Calculated properties

## Na2SO4 [Cmcm]
DFT-r2SCAN results
phonon contribution to the entropy (T = 50 K): 14.0 J/(mol K)
phonon contribution to the entropy (T = 100 K): 47.6 J/(mol K)
phonon contribution to the entropy (T = 200 K): 106.4 J/(mol K)
phonon contribution to the entropy (T = 298 K): 151.2 J/(mol K)
phonon contribution to the entropy (T = 600 K): 248.5 J/(mol K)
phonon contribution to the entropy (T = 1000 K): 330.4 J/(mol K)
expt.: standard entropy 153.3 J/(mol K) (III)

## Mg9AgIn2 [P4/mmm]
DFT-r2SCAN results
E_hull: 24 meV per atom
cohesive energy: 2.02 eV/atom
electronic density of states at the Fermi level N(EF): 0.39 per eV per atom
Sommerfeld parameter γ from the bare DOS at EF: 11.0 mJ/(mol K²)
density: 3.59 g cm⁻³